Simulation summary

- cubic AlP(110) on top of orthorhombic LaYO3(110): r2SCAN+rVV10 work of separation 1.59 J/m², shortest distance across 1.77 Å, interface dipole 2.98 eV
- orthorhombic Cu5Ni in #38: r2SCAN+rVV10 density of states within about 0.4 eV of the Fermi level 0.490 states/eV per atom
- orthorhombic CoC4N2H4I2 in #65: r2SCAN+rVV10 largest spin moment on one atom 0.974 μB
- monoclinic CaS3O10 in #14, substitutional C on the O site, site 4e at 0.18 0.65 0.35: r2SCAN with HSE06 band edges (remark: further charges may be stable) transition level above valence band (+2/+1) 0.83 eV, transition level below conduction band (+2/+1) 6.44 eV, transition level above valence band (+1/0) 2.75 eV, transition level below conduction band (+1/0) 4.53 eV